Computed values

At the rev-vdW-DF2 level, the (010) surface of Sr3In2As4 [C2/m] (8.7 Å film) shows a surface ionization energy of 3.8 eV.